We ran PBEsol+DMFT on WNiP (space group P-62m, hexagonal) and found that its coefficient of the T-linear term in the electronic heat capacity is 6.498 mJ/(mol K²).

We ran r2SCAN on Hf2Mn3Fe (space group R-3m, rhombohedral) and found that its distance to the convex hull is 72 meV/atom, its cohesion energy is 4.65 eV atom⁻¹, its total DOS at the Fermi energy is 0.86 per eV per atom, its unrenormalized Sommerfeld coefficient γ_0 is 12.12 mJ/(mol K²), its ρ is 10.49 g/cm^3 and its formation enthalpy with spin-orbit coupling is -0.141 eV atom⁻¹.

We ran r2SCAN on ZrRhPd (space group Cmmm) and found that its distance to the convex hull is 27 meV/atom, its cohesion energy is 5.91 eV atom⁻¹, its total DOS at the Fermi energy is 0.26 per eV per atom, its unrenormalized Sommerfeld coefficient γ_0 is 1.86 mJ/(mol K²) and its ρ is 10.19 g/cm^3.

When Hf3SnB (space group Cmcm, orthorhombic) is calculated with r2SCAN, the distance to the convex hull is 0.0 meV/atom, the cohesion energy is 6.28 eV atom⁻¹, the total DOS at the Fermi energy is 0.45 per eV per atom, the unrenormalized Sommerfeld coefficient γ_0 is 5.25 mJ/(mol K²), the ρ is 11.63 g/cm^3 and the formation enthalpy with spin-orbit coupling is -0.572 eV atom⁻¹.

We ran r2SCAN on Ag2ZrAl (space group P4mm, tetragonal) and found that its distance to the convex hull is 103 meV/atom, its cohesion energy is 3.93 eV atom⁻¹, its total DOS at the Fermi energy is 0.58 per eV per atom, its unrenormalized Sommerfeld coefficient γ_0 is 5.48 mJ/(mol K²) and its ρ is 7.68 g/cm^3.

When Sc4MgB4ON2 (space group P-3m1, trigonal) is calculated with r2SCAN, harmonic, at constant volume, the molar heat capacity at constant volume at 298 K (harmonic, r²SCAN) is 210 J/(mol K).

When Ca2Cu2Zn (space group C2/c, monoclinic) is calculated with r2SCAN, the distance to the convex hull is 8 meV/atom, the cohesion energy is 2.86 eV atom⁻¹, the total DOS at the Fermi energy is 0.46 per eV per atom, the unrenormalized Sommerfeld coefficient γ_0 is 5.45 mJ/(mol K²) and the ρ is 4.39 g/cm^3.

We ran r2SCAN on α-bismuth tetratitanate (Bi2Ti4O11) and found that its C_V at 50 K is 56 J/(mol K), its C_V at 100 K is 136 J/(mol K), its C_V at 200 K is 262 J/(mol K), its C_V at 298 K is 326 J/(mol K), its C_V at 600 K is 394 J/(mol K) and its C_V at 1000 K is 413 J/(mol K).